Calculated properties

SSe2TeZn4 (space group Cmmm); PBEsol (remark: without LO-TO splitting); highest zone-center phonon frequency 206 cm⁻¹
SnS (tin monosulfide) (space group P212121); r2SCAN+rVV10 (remark: without LO-TO splitting); highest zone-center phonon frequency 283 cm⁻¹
CaCoO6Te (space group C2); r2SCAN+U (remark: without LO-TO splitting); highest zone-center phonon frequency 713 cm⁻¹
CaGePd2Si (space group I4mm); MACE-MPA-0 (machine-learned potential) (remark: without LO-TO splitting); highest zone-center phonon frequency 277 cm⁻¹
AgBiW2O8 (silver bismuth tungstate) (space group C2/m); r2SCANh (remark: without LO-TO splitting); highest zone-center phonon frequency 934 cm⁻¹
Sc2TeSe (space group R3m); PET-OMat-S (machine-learned potential) (remark: without LO-TO splitting); highest zone-center phonon frequency 244 cm⁻¹
ordered Cd0.4Zn0.6S (space group Imm2); PBEsol (remark: without LO-TO splitting); highest zone-center phonon frequency 326 cm⁻¹
InNaTe2 (space group I4/mcm); HSE06 (remark: without LO-TO splitting); highest zone-center phonon frequency 193 cm⁻¹
AlAs2Ga2P (space group I-4m2); LDA (remark: without LO-TO splitting); highest zone-center phonon frequency 396 cm⁻¹
CuFeO3SSr2 (space group P4/nmm); r2SCAN (remark: without LO-TO splitting); highest zone-center phonon frequency 628 cm⁻¹
HfIn2N2 (space group R-3m); rVV10 (remark: without LO-TO splitting); highest zone-center phonon frequency 557 cm⁻¹
AsCuS2Sc2 (space group I-4m2); HSE06 (remark: without LO-TO splitting); highest zone-center phonon frequency 354 cm⁻¹